Computed values

| crystal | symmetry | functional | result |
|---|---|---|---|
| Th5SbTe4 | P4/mmm | r²SCAN+rVV10 | conventional cell volume 284.3 Å³; number of formula units Z 1 |
| Ru5Rh | P-62m | r²SCAN+SOC | conventional cell volume (Z = 1) 81.15 Å³ |
| Ge2BiGaSe5 | Cm | PET-OMat-S (machine-learned potential) | conventional cell volume (18 atoms) 524.1 Å³ |
| rock-salt LaN | - | DFT-HSE06 | conventional cell volume (Z = 4) 147.7 Å³ |
| In2PSb | R3m | r²SCAN+SOC | conventional cell volume (hexagonal axes) 727.0 Å³; number of atoms in the cell 24 |
| MgCd4S5 | I-4 | PET-OMAD-S+D3(BJ) (machine-learned potential) | conventional cell volume 471.2 Å³; number of formula units Z 2 |
| PdPt3Au | C2/m | DFT-r2SCAN | conventional cell volume 315.6 Å³; number of atoms in the cell 20; volume per atom 15.78 Å³ |
| Mg3Zn5O8 | Pm | PBEsol+D3 | conventional cell volume 188.1 Å³; number of formula units Z 1 |